Simulation summary

C15 LaMg2 by DFT (r2SCAN) -> TCR at 300 K 0.34 % per K, 77 K resistivity 11 micro-ohm cm, ρ_wire (8 nm, 300 K, best of three axes) 75 micro-ohm cm, electronic mean free path λ at T = 300 K weighted by contribution to the current 3.7 nm, transport relaxation time τ_tr (Drude model, 300 K) 7.7 fs, Wiedemann–Franz electronic thermal conductivity at 300 K 14 W/(m·K)
L21 TmPd2Sn by DFT (r2SCAN) -> TCR at 300 K 0.34 % per K, 77 K resistivity 12 micro-ohm cm, ρ_wire (8 nm, 300 K, best of three axes) 71 micro-ohm cm, electronic mean free path λ at T = 300 K weighted by contribution to the current 3.5 nm, transport relaxation time τ_tr (Drude model, 300 K) 4.2 fs, Wiedemann–Franz electronic thermal conductivity at 300 K 14 W/(m·K)